{"compound": "HfCuAu", "space_group": "P4/mmm", "method": "r2SCAN", "E above hull [meV atom⁻¹]": 66, "cohesive energy (E_coh) [eV atom⁻¹]": 4.93, "D(EF) [per eV per atom]": 0.31, "Sommerfeld constant without mass enhancement [mJ/(mol K²)]": 2.22, "ρ [g/cm^3]": 14.57, "formation energy with SOC [eV atom⁻¹]": -0.390}
{"compound": "RuSrSi2", "space_group": "P2_1/m", "method": "r2SCAN", "E above hull [meV atom⁻¹]": 18, "cohesive energy (E_coh) [eV atom⁻¹]": 4.98, "D(EF) [per eV per atom]": 0.38, "Sommerfeld constant without mass enhancement [mJ/(mol K²)]": 3.60, "ρ [g/cm^3]": 5.28}